First-principles data

Li6MnCl8 in Fm-3m; GGA-PBE (remark: other calculations of this phase find no net moment); magnetic moment 5.00 μB/formula unit
InCr(BO3)2 in R-3, #148; r2SCAN+U+rVV10 (remark: the magnetic order is undecided); net magnetic moment per f.u. 3.0 μB
La3CO2I3 in C2/m, #12; r2SCAN+rVV10; net magnetic moment 0.00 μB per formula unit
BaLa5Te6 in P4/nmm, #129; r2SCAN+rVV10; magnetic moment per formula unit 0.00 μB
Hf2GaSb3 in P-4m2, #115; r²SCAN; net moment per formula unit 0.00 μB
HgMnAl4Se8 in P-4, #81; r2SCAN+rVV10; total spin moment 0.00 μB/formula unit
SrPb2Cl6 in Pnnm, #58; r²SCAN; total spin moment 0.00 μB per formula unit
NiC2N2Se2 in C2/m, #12; r2SCAN+rVV10 (remark: another spin order may be lower); total magnetic moment 2.00 μB per formula unit
Sc7Zr3Si6 in P-62m, #189; r²SCAN; magnetic moment per formula unit 0.00 μB
L10 manganese aluminum; HSE (remark: other calculations of this phase find no net moment); magnetic moment per formula unit 3.66 μB
CaCoNiSi2 in I-4m2, #119; r²SCAN (remark: the magnetic order is undecided); magnetic moment 0.00 μB per formula unit
Sr2MnNbO6 in I4/mmm, #139; PBE+U; total magnetic moment 0.00 μB/formula unit
Ag3SiO4 in C2/c; r²SCAN (remark: the magnetic order is undecided); net magnetic moment 0.65 μB/formula unit
Ga8Sb7N in F-43m, #216; r²SCAN; total spin moment 0.00 μB per formula unit
EuCo2Si2 in I4/mmm, #139; r²SCAN; total spin moment 6.89 μB per formula unit
VPd7Ge2 in I4/mmm, #139; r²SCAN (remark: another spin order may be lower); total spin moment per formula unit 1.80 μB